WMoSe4 (Pmmn) by PBE+D3(BJ) → volume of the unit cell 237.7 Å³, number of formula units Z 2, volume per atom 19.81 Å³
CsKCaBrI3 (Imm2) by DFT-r2SCAN → unit cell volume 647.9 Å³, number of atoms in the cell 14
AlAuHf$_2$ (I4/mmm, tetragonal) by PET-MAD-S 1.6 (machine-learned potential) → volume of the conventional unit cell (8 atoms) 146.3 Å³
Hg$_4$Te$_3$Se (P$\bar{4}$3m, cubic) by PET-OMat-S (machine-learned potential) → volume of the conventional unit cell 283.0 Å³, number of atoms in the cell 8, volume per atom 35.37 Å³
Mn2IrSi (F-43m) by DFT-r2SCAN → conventional cell volume (16 atoms) 212.0 Å³
CoAuP (P4/nmm, tetragonal) by PET-OMat-S (machine-learned potential) → volume of the conventional unit cell (6 atoms) 85.06 Å³, volume per atom 14.18 Å³
SnCa$_2$PBr$_5$ (P3m1, trigonal) by r2SCAN+rVV10 → unit cell volume (Z = 1) 280.9 Å³
AlCuPt$_2$ (P4/mmm, tetragonal) by HSE12 → cell volume (4 atoms) 54.89 Å³
CuZnAlBi2 (Pmmm) by PBE+D3(BJ) → cell volume (5 atoms) 115.2 Å³
Cu2CdSiS4 (Pmn21) by PET-OMat-S (machine-learned potential) → conventional cell volume (16 atoms) 312.5 Å³, volume per atom 19.53 Å³
Cu$_3$Ag$_2$Ni (P2/m, monoclinic) by DFT-HSE06 → unit cell volume 81.80 Å³, number of atoms in the cell 6, volume per atom 13.63 Å³
Zr2CoRh (P4/mmm) by MACE-MPA-0 (machine-learned potential) → volume of the conventional unit cell 68.63 Å³, number of formula units Z 1, volume per atom 17.16 Å³